| formula | symmetry | method | mean Bader charge (Cs) [e] | mean Bader charge (F) [e] |
|---|---|---|---|---|
| orthorhombic Cs3F5 | Fdd2 | DFT-r2SCAN | 0.92 | -0.55 |